Computed values

Within r²SCAN+rVV10, a-As7Ge38Se55 (remark: a learned potential made the glass) is found to have an ion-clamped dielectric constant of 9.34 and a static dielectric constant of 17.2.
the cadmium indium plutonium bromide CdInPuBr6 (P-31c, #163) was studied in r²SCAN+U, where its depth of the other spin channel's band edge below the valence band maximum equals 0.08 eV and its energy separation between the spin-up and spin-down conduction band minima equals 1.13 eV.
Within r2SCAN meta-GGA, the Sr-Mg compound SrMg12 (I4/mmm, #139) is found to have a bandwidth of hyperbolic dispersion of 0.00 eV and an average interband ε₂ between 800 and 2500 nm of 62.
H vacancy in C6H4N4O3Zn (P21/c) (site 4e at 0.47 0.63 0.23) was studied in r²SCAN+rVV10 with HSE06 band edges (remark: further charges may be stable), where its zero-phonon energy for hole capture at a centre of charge 0 equals 2.35 eV, its lattice relaxation energy for hole capture by the 0 charge state equals 1.68 eV, its average vibrational quantum for hole capture by a center of charge 0 equals 58 meV and its classical barrier height Eb for nonradiative h⁺ capture at q = 0 equals 0.07 eV.
Na3(HSO4)(SO4) (P21/c) was studied in r2SCAN meta-GGA, where its mean atoms-in-molecules (AIM) basin volume for Na equals 8.6 Å^3, its mean atoms-in-molecules (AIM) basin volume for H equals 1.1 Å^3, its mean atoms-in-molecules (AIM) basin volume for S equals 3.6 Å^3 and its mean atoms-in-molecules (AIM) basin volume for O equals 17.3 Å^3.
Within r²SCAN+rVV10, Sc2Te5O13 (P-1, #2) is found to have an elastic constant C11 of 151 GPa, an elastic constant C12 of 30.1 GPa, an elastic constant C13 of 26.1 GPa, an elastic constant C22 of 123 GPa, an elastic constant C23 of 18.1 GPa and an elastic constant C33 of 89.6 GPa.
IrCoSb2P2 (Pc, #7) was studied in HSE06 hybrid DFT, where its formation energy per atom equals -0.50 eV/atom.
LaFe3B4O12 (R32, #155) was studied in r²SCAN+U, where its net magnetic moment μ equals 0.00 μ_B/atom.
Within r2SCAN meta-GGA, the (0001) facet of lutetium indium nitride Lu4InN3 (P63/mmc, #194) (remark: on the Lu side of (0001), next to Lu) is found to have an E_ads(dissociated H2, adjacent fragments, r2SCAN) of -2.43 eV.
Within r2SCAN meta-GGA, Na3In3TeS8 (R-3m) is found to have a theoretical lowest direct bandgap including spin-orbit interaction of 1.89 eV.
Ca5Al2P6 (Pbam) was studied in r2SCAN meta-GGA, where its elastic constant C44 equals 40.7 GPa, its elastic constant C55 equals 39.1 GPa and its elastic constant C66 equals 42.8 GPa.
the cesium cadmium indium chloride CsCdInCl6 (P312, #149) was studied in r²SCAN+rVV10, where its ΔE_hull equals 31 meV atom⁻¹, its cohesive energy per atom equals 3.07 eV/atom and its ρ_calc equals 3.20 g/cm³.
Within PET-OMAD-S (machine-learned potential), In2SbAsS6 (Pmn21, #31) (remark: without LO-TO splitting) is found to have an ω_max(Γ) of 365 cm^-1.
Within r²SCAN+rVV10, the yttrium plutonium iodide YPuI6 (C2, #5) is found to have a net magnetic moment μ of 0.62 μ_B/atom.
the silver niobium fluoride AgNbF6 (C2/m, #12) was studied in r2SCAN meta-GGA, where its V/N equals 16.3 Å³ per atom.
the Nb-Pt-Zn compound NbPt9Zn2 (P4/mmm, #123) was studied in r2SCAN meta-GGA, where its interband part of Im ε(ω) at a photon energy of 3 eV equals 19 and its interband part of Im ε(ω) at a photon energy of 5 eV equals 6.5.
Within PET-OMat-S (machine-learned potential), the V-Al compound V2Al (Cmcm, #63) (P = 6 GPa) is found to have a wavenumber of the lowest-lying optical phonon at the Brillouin zone centre (negative if imaginary) of 150.5 cm^-1.
Within r²SCAN with HSE06 band edges, the WP2/6H-SiC(0001) metal-semiconductor junction (remark: this method failed its lab check) is found to have an electron Schottky barrier of 1.13 eV and a hole Schottky barrier of 1.78 eV.
the magnesium nickel oxide MgNiO2 (P4/mmm, #123) (temperature: 600 K) was studied in r²SCAN+U, where its 50% quantile of the κL-weighted phonon frequency distribution for a 100 nm grain size equals 190 cm^-1 and its 90% quantile of the κL-weighted phonon frequency distribution for a 100 nm grain size equals 392 cm^-1.
ZrRbP2Se7 (C2, #5) was studied in r²SCAN+rVV10, where its V/N equals 28.8 Å³ per atom.
ordered Ta3Te1.5S0.5 (Amm2, #38) (-1% uniaxial strain parallel to [010]) was studied in r²SCAN+D3(BJ), where its wavenumber of the lowest-lying optical phonon at the Brillouin zone centre (negative if imaginary) equals 40.86 cm^-1.
Within r2SCAN meta-GGA, TlP2IO8 (C2/m, #12) is found to have a mean atoms-in-molecules (AIM) basin volume for Tl of 31.6 Å^3, a mean atoms-in-molecules (AIM) basin volume for P of 3.0 Å^3, a mean atoms-in-molecules (AIM) basin volume for I of 12.6 Å^3 and a mean atoms-in-molecules (AIM) basin volume for O of 16.3 Å^3.
Within r²SCAN+rVV10, the Pb(111)/monolayer ZrSe2 contact is found to have a work of adhesion W_adh for rigid separation of 0.535 J/m2, an interlayer distance of 3.12 angstrom, a work function Φ of the contact of 3.86 eV and a vacuum level with the sheet relative to that without it of 1.22 eV.
Al2SrGeO6 (C2/c, #15) was studied in HSE06 hybrid DFT, where its theoretical energy band gap equals 5.61 eV.
Electrons in LaAgTeS (R-3m) was studied in r²SCAN with spin–orbit coupling, where its (PF/τ)_max (300 K) equals 12 ×10¹⁰ W/(m K² s), its (PF/τ)_max (600 K) equals 24 ×10¹⁰ W/(m K² s) and its (PF/τ)_max (900 K) equals 31 ×10¹⁰ W/(m K² s).
Re2SeS3 (P-1) was studied in r2SCAN meta-GGA, where its theoretical energy band gap equals 1.25 eV.
Pnma Ni2Si(100) on P3121 Te(10-10) was studied in r²SCAN+rVV10 (remark: this method failed a lab check: work of separation), where its ideal work of separation (W_sep) equals 2.13 J/m2.
Within DFT (PBEsol), LaAuSO2 (P21) (-2.4% biaxial strain in the (001) plane) is found to have a V/N of 19.3 Å³ per atom.
MoCdTeO6 (P-421m, #113) was studied in r²SCAN+rVV10, where its rms vibrational amplitude of cadmium along a single axis at T = 0 K equals 0.039 angstrom, its rms vibrational amplitude of molybdenum along a single axis at T = 0 K equals 0.037 angstrom, its rms vibrational amplitude of tellurium along a single axis at T = 0 K equals 0.034 angstrom and its rms vibrational amplitude of oxygen along a single axis at T = 0 K equals 0.064 angstrom.
Ti5Ge2N8 (Cmmm, #65) was studied in r2SCAN meta-GGA, where its V/N equals 9.9 Å³ per atom.
Within mBEEF, Y2Ag2Se3S (Cm) (at 4 GPa) is found to have a V/N of 23.9 Å³ per atom.
Within r2SCAN meta-GGA, DyNi4As2 (P42/mnm) is found to have an elastic constant C11 of 225 GPa, an elastic constant C12 of 121 GPa, an elastic constant C13 of 128 GPa, an elastic constant C33 of 263 GPa, an elastic constant C44 of 81.8 GPa and an elastic constant C66 of 80.8 GPa.